| compound | space group | case | method | remark | result |
|---|---|---|---|---|---|
| wurtzite gallium mononitride | P6₃mc | oxygen–fluorine defect pair (O_N–Fᵢ) | r²SCAN | F_i can rearrange into a lower defect | binding energy (positive = bound) for (O_N–Fᵢ)⁰ from O_N⁺ + Fᵢ⁻ 0.95 eV |
| HfZrO₄ (hafnium zirconate) | Pc | fluorine–lanthanum defect pair (F_O–La_Hf), an ordered alloy | HSE06 | the host may rearrange around F_O–La_Hf(+2); the host may rearrange around La_Hf(+1) | binding energy (positive = bound) for (F_O–La_Hf)²⁺ from F_O⁺ + La_Hf⁺ 0.09 eV |
| polar orthorhombic hafnium(IV) oxide | Pca2₁ | strontium–titanium defect pair (Sr_Hf–Ti_Hf) | HSE06 | the host may rearrange around Sr_Hf–Ti_Hf(+1); the host may rearrange around Sr_Hf(+1) | binding energy (positive = bound) for (Sr_Hf–Ti_Hf)⁺ from Sr_Hf⁺ + Ti_Hf⁰ 0.67 eV |
| alpha-quartz silicon(IV) oxide | P3₂21 | fluorine–hydrogen defect pair (Fᵢ–Hᵢ) | HSE06 | F_i can rearrange into a lower defect | binding energy (positive = bound) for Fermi level in the middle of the gap 2.32 eV; binding energy (positive = bound) for Fermi level at the conduction band minimum -0.49 eV; binding energy (positive = bound) for neutral defects 5.84 eV |